Task: estimate the r²SCAN result for Cl6CsV (#12).
Answer: volume of the conventional unit cell 496.5 Å³ and number of formula units Z 2

Task: estimate the PBE result for CGeSi3 (#8).
Answer: volume of the conventional unit cell 332.2 Å³, number of formula units Z 4 and volume per atom 16.61 Å³

Task: estimate the PBE result for AgPt (#164).
Answer: volume of the conventional unit cell 65.88 Å³ and number of atoms in the cell 4

Task: estimate the r²SCAN result for NiPtRuTi (#216) (remark: doubtful).
Answer: volume of the conventional unit cell 224.6 Å³ and number of formula units Z 4

Task: estimate the LDA result for H3InO3 (#148).
Answer: volume of the conventional unit cell (hexagonal axes) 711.5 Å³ and number of atoms in the cell 84

Task: estimate the RPBE result for Pd(IO3)2 (Pbca) (remark: it relaxed far from the starting structure).
Answer: volume of the conventional unit cell 766.4 Å³ and number of atoms in the cell 36

Q: What does MACE-MPA-0 (machine-learned potential) give for O6RuSnSr2 (#12)?
A: The volume of the conventional unit cell is 265.4 Å³ and the number of atoms in the cell is 20.

Q: What does PBE+D3(BJ) give for GeMgN2 (#187)?
A: The volume of the conventional unit cell (Z = 1) is 44.37 Å³.